r2SCAN, with PBEsol's ε∞ predicts that orthorhombic LaO(O2) in Cmcm has a static relative permittivity of 22.3.

DFT (PBEsol) predicts that monoclinic Si3CN4 in Pm (remark: doubtful) has a static relative permittivity of 9.2.

r2SCAN meta-GGA predicts that rhombohedral magnesium cyanamide in R-3m (+2% biaxial strain in the (0001) plane) has a static relative permittivity of 8.5.

DFT (PBEsol) gives hexagonal KBeP in P-6m2 (remark: doubtful) a static relative permittivity of 9.4.

r2SCAN+U and HSE06 predicts that tetragonal Ba2SrFe2O6 in I4/mmm has a static relative permittivity of 17.5.

r2SCAN+D3(BJ) predicts that hexagonal FrScSe2 in P63/mmc has a static relative permittivity of 14.1.

r2SCAN and r2SCAN+rVV10 predicts that InAlSnF6 in Cm has a static relative permittivity of 18.0.

r2SCAN+U and HSE06 predicts that trigonal BaCaVF6 in P-31c has a static relative permittivity of 7.9.

r2SCAN0 gives scheelite lithium lutetium fluoride a static relative permittivity of 7.2.

r2SCAN+U and HSE06 predicts that monoclinic Ag2MnF6 in C2/m (remark: has imaginary modes) has a static relative permittivity of 6.5.

r2SCAN and r2SCAN+rVV10 predicts that InGaTeSe in P3m1 has a static relative permittivity of 12.0.

r2SCAN and r2SCAN+rVV10 predicts that monoclinic AgAlP2Se6 in C2 has a static relative permittivity of 11.3.

r2SCAN meta-GGA predicts that hexagonal La3AgSiSe7 in P63 has a static relative permittivity of 15.7.

r2SCAN and r2SCAN+rVV10 gives monoclinic TlSbP2S6 in P21 a static relative permittivity of 17.1.

r2SCAN and r2SCAN+rVV10 gives monoclinic Zn2Sn2SbP3 in C2 a static relative permittivity of 14.5.

DFT (PBEsol) gives cubic Sr4PoS3 in Pm-3m a static relative permittivity of 16.2.